Y3SnCN (P-3m1) / DFT (r2SCAN) / spin polarization P of the electric current: 2 %
TlNi(SO4)2 (C2/m) / r2SCAN+U / spin polarization P of the electric current: 100 %
CoNi2AgN (P4/mmm) / DFT (r2SCAN) / spin polarization P of the electric current: 7 %
K3LiU2S6 (C2/m) / r2SCAN+rVV10 / spin polarization P of the electric current: 100 %
Yb3Ni13B2 (P6/mmm) / DFT (r2SCAN) / spin polarization P of the electric current: 45 %
RbFeUS3 (Cmcm) / DFT (r2SCAN) / spin polarization P of the electric current: -100 %